Calculated properties

| compound | space group | system | lab value | theory | remark | result |
|---|---|---|---|---|---|---|
| AlB2-type hafnium diboride | P6/mmm | electron carriers | - | HSE06 with spin–orbit coupling | - | Seebeck coefficient at 900 K (doping 1e+18 per cm³) -29 μV/K; Seebeck coefficient at 900 K (doping 1e+19 per cm³) -29 μV/K; Seebeck coefficient at 900 K (doping 1e+20 per cm³) -29 μV/K; Seebeck coefficient at 900 K (doping 1e+21 per cm³) -25 μV/K |
| K2HfF4BrCl | Cm | - | - | DFT-PBEsol | - | volume 21.7 Å³/atom |
| Ca6As2PN | P21/c | - | - | r2SCAN+rVV10 | - | volume 24.7 Å³/atom |
| Zn(AsF6)F | Imma | hole transport | - | r2SCAN with spin–orbit coupling | - | highest power factor over relaxation time (300 K) 9.4 ×10¹⁰ W/(m K² s); highest power factor over relaxation time (600 K) 19 ×10¹⁰ W/(m K² s); highest power factor over relaxation time (900 K) 23 ×10¹⁰ W/(m K² s) |
| YbSi3 | I4/mmm | - | - | DFT (r2SCAN) | - | unscreened plasma energy of free electrons 3.42 eV; least unscreened plasma energy over polarisations 3.24 eV; lowest plasmon 17.22 eV; plasmonic quality −ε1/ε2 at 633 nm 0.08; sunlight absorbed by an opaque piece 36 %; daylight through a 10 nm film 13 % |
| wurtzite ZnO | P63mc | F on O's site next to Li on Zn's site | - | hybrid DFT (HSE06) | Li_Zn probably holds its hole too weakly here | binding energy (positive if they attract) (Fermi level at mid-gap) 0.90 eV; binding energy (positive if they attract) (Fermi level at the conduction band's bottom) 0.90 eV |
| Nb2Ru3In2 | R-3m | - | - | DFT (r2SCAN) | - | absorption of a small sphere in water (400 to 700 nm) 8.0 μm²/μm³; absorption of a small sphere in water (700 to 1350 nm) 4.3 μm²/μm³ |
| Pb2SiS4 | P21/c | - | density 5.51 g/cm³ (monoclinic, calculated from X-ray cell) | DFT (r2SCAN) | - | shear modulus 11.6 GPa; Young's modulus 29.0 GPa; Poisson ratio 0.25; density 5.24 g/cm³; hydrostatic bulk modulus 18.9 GPa; universal anisotropy index 1.3 |
| NbP2S6 | P1 | at 300 K | - | r2SCAN+rVV10 | - | lattice thermal conductivity (a) 5.2 W/(m K); lattice thermal conductivity (b) 5.2 W/(m K); lattice thermal conductivity (c) 2.2 W/(m K) |
| TiNbMo6 | P4/mmm | - | - | DFT (r2SCAN) | - | density of states within about 0.2 eV of the Fermi level 0.581 states/eV per atom |
| Zn3GaAl12 | P4/mmm | - | - | DFT (r2SCAN) | - | electrons per atom (filled shells, Al 3p) 2.2; band centre from the Fermi level (filled shells, Al 3p) -4.59 eV |
| VSn4 | I-42m | -1% uniaxial strain along [100] | - | PET-OMat-S (machine-learned potential) | - | volume 24.7 Å³/atom |
| Mg6VO8 | Fm-3m | - | - | r2SCAN+U | - | nearest neighbours (V–O) 1.94 Å; nearest neighbours (Mg–O) 2.10 Å |
| C10H6Br2CuI4N2 | P-1 | - | - | rVV10 | - | largest spin moment on one atom 0.463 μB |
| MoRu8 | I4/mmm | - | - | GFN1-xTB (tight binding) | - | volume 14.6 Å³/atom |
| cobalt(II) orthovanadate | Cmc21 | - | - | r2SCAN+U | - | magnetisation 0.73 T |
| Ag4HgGe2S7 | Cc | vacancy on the Ag sublattice (V(Ag)), site 4a at 0.21 0.31 0.07 | - | r2SCAN with HSE06 band edges | - | transition level above valence band (+1/-1) 0.40 eV; transition level below conduction band (+1/-1) 1.22 eV |
| SrSi7N10 | Pc | Si self-interstitial (Si(i)) | - | hybrid DFT (HSE06) | - | transition level above valence band (+4/+3) 0.43 eV; transition level below conduction band (+4/+3) 4.89 eV; transition level above valence band (+3/+2) 0.89 eV; transition level below conduction band (+3/+2) 4.43 eV; transition level above valence band (+2/+1) 2.86 eV; transition level below conduction band (+2/+1) 2.46 eV |
| Ti4AlN2 | Cmcm | (0 0 1) slab | - | DFT (r2SCAN) | - | surface energy 2.08 J/m2 |
| Ba6Bi2AsP | P21/c | - | - | r2SCAN+rVV10 | - | elastic constant (C46) -0.2 GPa |
| Ca2CuMoO6 | P-1 | - | - | r2SCAN+U | - | formation energy -2.37 eV/atom |
| barium divanadate | C2/m | - | - | DFT (r2SCAN) | - | highest polar longitudinal frequency 951 cm-1 |
| Ir(111)/KBr(110) interface | - | - | - | r2SCAN+rVV10 | this method failed a lab check: a work of adhesion's change between two substrates | work of separation 0.58 J/m²; work of adhesion (at most twice the metal's surface energy) 0.58 J/m²; contact angle 143 degrees |
| C24H18Cu2I2N4O3 | C2 | - | - | r2SCAN+rVV10 shifted to the HSE06 gap | - | calculated onset above band gap 0.07 eV; onset of direct absorption at 10 per μm 3.05 eV; direct absorption at 589 nm 0.00 per μm; efficiency of an ideal solar cell 0.5 μm thick by direct absorption 11.2 % |